{"formula": "RbLa(SO4)2", "sg": "P2/c", "xc": "r2SCAN+SOC", "spin-splitting energy ΔE (VB) [meV]": 0.00, "valence-band spin-splitting strength α_v [eV Å]": 0.00, "SOC-induced conduction-band spin splitting [meV]": 0.00, "spin-splitting strength α in the conduction band [eV Å]": 0.00}
{"formula": "indium orthoniobate", "sg": "Pnc2", "case": "+2.4% biaxial strain in the (001) plane", "xc": "PBEsol", "minimum optical phonon frequency ω_min at the Γ point (imaginary modes negative) [cm-1]": 117.7, "average electronic part of the relative permittivity": 5.481, "orientationally averaged refractive index in the long-wavelength limit": 2.341}
{"formula": "Fe5Co2Pt", "sg": "I-4m2", "xc": "r²SCAN", "remark": "doubtful: it includes the strain energy of another functional's geometry", "E_f [eV/atom]": -0.11}
{"formula": "cotunnite (plumbous chloride)", "sg": "Pnma", "xc": "r2SCAN+rVV10 shifted to the HSE06 gap", "photon energy at which the direct absorption coefficient reaches 1 μm⁻¹ [eV]": 4.97, "theoretical onset energy in excess of the band gap E_g [eV]": 0.16, "photon energy at which the direct absorption coefficient reaches 10 μm⁻¹ [eV]": 5.07, "direct absorption coefficient at 589 nm [per μm]": 0.00, "limiting efficiency of a 0.5-micrometre-thick solar cell based on the direct absorption spectrum [%]": 0.0}
{"formula": "AlN", "sg": "P63mc", "case": "C migration by the interstitial mechanism, wurtzite, charge +2", "xc": "HSE06", "energy barrier for migration within the (0 0 1) plane [eV]": 1.40}
{"formula": "Sc4YN5", "sg": "Immm", "xc": "HSE06", "theoretical direct band gap [eV]": 1.496}
{"formula": "Ag2NiGeS4", "sg": "P1", "case": "at 300 K", "xc": "r²SCAN", "lattice thermal conductivity κ_L in the a direction [W/m-K]": 0.63, "b-direction phonon thermal conductivity k_ph [W/m-K]": 0.70, "c-axis phonon thermal conductivity k_ph [W/m-K]": 0.68}
{"formula": "Ni2ZnGe", "sg": "P4/mmm", "xc": "r2SCAN+rVV10", "electronic DOS in a window of about ±0.2 eV centered on the Fermi energy [states/eV per atom]": 0.433, "average electron speed at the Fermi level [10⁵ m/s]": 5.959}
{"formula": "SrNiRhP2", "sg": "I-4m2", "xc": "r²SCAN", "electronic DOS at the Fermi energy [per eV per atom]": 0.73}
{"formula": "CdZnS2", "sg": "Pna21", "case": "interstitial H, in the growth that favours it most", "xc": "r2SCAN with HSE06 band edges", "formation energy (charge +1, Fermi level at VBM) [eV]": 0.23, "formation energy (charge -1, Fermi level at VBM) [eV]": 4.42}
{"formula": "MnRu", "sg": "Pm-3m", "xc": "r²SCAN", "average QTAIM charge of Mn [e]": 0.70, "average QTAIM charge of Ru [e]": -0.70}
{"formula": "Sr16Sc15GaO40", "sg": "Cm", "xc": "r²SCAN", "ρ_calc [g/cm^3]": 4.48, "energy relative to competing phases [meV atom⁻¹]": 82, "cohesive energy (E_coh) [eV/atom]": 6.21}